First-principles data

According to r2SCAN+D3(BJ), an isolated sheet of Sn₂PtS₄Se₂ (Cm, No. 8) (2 layers) has a hole eff. mass (directional harmonic avg.) of 0.424 m_e.
At the MS1 level, Cs2AgBr7 (I4/mmm) (on the lattice of Rb2AgBr7) (remark: doubtful) shows a hole eff. mass (directional harmonic avg.) of 0.661 m_e.
At the DFT-HSE06 level, Na₂CaGe (Fm-3m, No. 225) (remark: doubtful: the gap is so narrow that the bands may be inverted) shows a hole eff. mass (directional harmonic avg.) of 0.050 m_e.
According to HLE16, Sr2Pb2Ge2Sb3As (Cm) has a hole eff. mass (directional harmonic avg.) of 0.415 m_e.
According to PBEsol+D3(BJ), Ba2H2O2BrCl (P3m1) (1 + 1 superlattice) (remark: doubtful) has a hole eff. mass (directional harmonic avg.) of 4.272 m_e.
At the SCAN level, BiSbSTe₂ (P2/m, No. 10) (remark: doubtful: the gap is so narrow that the bands may be inverted) shows a hole eff. mass (directional harmonic avg.) of 0.124 m_e.
At the DFT-PBEsol level, Na₂PtS₂ (Immm, No. 71) shows a hole eff. mass (directional harmonic avg.) of 1.087 m_e.
At the GLLB-SC level, Zn₃SSe₂ (Cc, No. 9) shows a hole eff. mass (directional harmonic avg.) of 0.315 m_e.
According to AM05, an isolated sheet of AgSb₂BiSe₆ (remark: doubtful: the gap is so narrow that the bands may be inverted) has a hole eff. mass (directional harmonic avg.) of 0.171 m_e.
At the DFT-r2SCAN level, PbHfS₃ (Pm-3m, No. 221) (remark: doubtful) shows a hole eff. mass (directional harmonic avg.) of 0.762 m_e.
According to DFT-PBEsol, Fr₅AuBr₄ (I4/mmm, No. 139) has a hole eff. mass (directional harmonic avg.) of 0.643 m_e, an isotropic shear modulus μ (Hill approximation) of 5.19 GPa, a Young's modulus (Voigt–Reuss–Hill average) of 13.58 GPa, a C11 of 18.63 GPa and a C12 of 13.66 GPa.
At the HLE17 level, TiRhAs (F-43m, No. 216) shows a hole eff. mass (directional harmonic avg.) of 0.657 m_e.